Simulation summary

Task: estimate the r²SCAN+rVV10 result for La2PTe (R3m).
Answer: CIE L* 59, a* (CIELAB colour) 1, CIE 1976 b* coordinate -5 and C* (CIELAB color) 5

Q: What does r2SCAN give for Y2Ag2In (P4/mbm)?
A: The CIE L* is 75, the a* (CIELAB colour) is 4, the CIE 1976 b* coordinate is 0.00 and the C* (CIELAB color) is 4.

Q: What does r2SCAN give for MnTiN2 (I41/amd)?
A: The CIE L* is 66, the a* (CIELAB colour) is 12, the CIE 1976 b* coordinate is 11 and the C* (CIELAB color) is 17.

Q: What does r2SCAN give for TiPd6Al5 (Immm)?
A: The CIE L* is 81, the a* (CIELAB colour) is -2, the CIE 1976 b* coordinate is 11 and the C* (CIELAB color) is 11.

Task: estimate the r2SCAN result for LaZr4Zn5 (P4/mmm).
Answer: CIE L* 80, a* (CIELAB colour) -2, CIE 1976 b* coordinate 0.00 and C* (CIELAB color) 2

Q: What does r2SCAN give for Y2Rh5Sb2 (P4/mmm)?
A: The CIE L* is 81, the a* (CIELAB colour) is 0.00, the CIE 1976 b* coordinate is 3 and the C* (CIELAB color) is 3.

Q: What does r2SCAN give for CaPd4In3 (P4/mmm)?
A: The CIE L* is 76, the a* (CIELAB colour) is -1, the CIE 1976 b* coordinate is 6 and the C* (CIELAB color) is 6.

Task: estimate the r2SCAN result for Ca2Rh2Zn (C2/c).
Answer: CIE L* 76, a* (CIELAB colour) 0.00, CIE 1976 b* coordinate 1 and C* (CIELAB color) 1